crystal & space group & case & method & result \\
\hline
L12 Al$_3$Sc & Pm$\bar{3}$m, cubic & +0.8% isotropic strain within the (111) plane & DFT (r2SCAN) & density of states within about 0.2 eV of the Fermi level 0.308 states/eV per atom; mean Fermi velocity 7.698 10⁵ m/s; Drude plasma energy (mean over directions) 5.881 eV; Drude plasma energy (in the basal plane) 5.872 eV; Drude plasma energy (along c) 5.897 eV; resistivity times mean free path, ρλ (mean over directions) 13.34 10⁻¹⁶ Ω m² \\
InTlK$_2$Te$_4$ & I$\bar{4}$, tetragonal & - & hybrid DFT (HSE06) & volume 42.5 Å³ per atom \\
alpha-MoB2 & P6/mmm & - & PET-OMAD-S (machine-learned potential) & lowest optical phonon at the zone centre (negative if imaginary) 301.0 cm⁻¹ \\
double perovskite ReBa$_2$LiO$_6$ & - & - & r²SCAN+rVV10 & net moment 0.00 μB per atom \\